Calculated properties

At the r2SCAN meta-GGA level, Ti10Ge6C (P-31m) shows an absorption cross section per particle volume (C$_{abs}$/V) for a small sphere immersed in water, 400 to 700 nm of 14 μm²/μm³ and an absorption cross section per particle volume (C$_{abs}$/V) for a small sphere immersed in water, 700 to 1350 nm of 5.2 μm²/μm³.
At the r2SCAN meta-GGA level, Ga2 Mn1 Ru3 (Cmmm) shows an absorption cross section per particle volume (C$_{abs}$/V) for a small sphere immersed in water, 400 to 700 nm of 12 μm²/μm³ and an absorption cross section per particle volume (C$_{abs}$/V) for a small sphere immersed in water, 700 to 1350 nm of 5.7 μm²/μm³.
At the r2SCAN meta-GGA level, Ag6 Sc1 Si2 (P4/mmm) shows an absorption cross section per particle volume (C$_{abs}$/V) for a small sphere immersed in water, 400 to 700 nm of 21 μm²/μm³ and an absorption cross section per particle volume (C$_{abs}$/V) for a small sphere immersed in water, 700 to 1350 nm of 5.1 μm²/μm³.
At the r2SCAN meta-GGA level, Au1 Cu2 Zn1 (P4/mmm) shows an absorption cross section per particle volume (C$_{abs}$/V) for a small sphere immersed in water, 400 to 700 nm of 25 μm²/μm³ and an absorption cross section per particle volume (C$_{abs}$/V) for a small sphere immersed in water, 700 to 1350 nm of 1.1 μm²/μm³.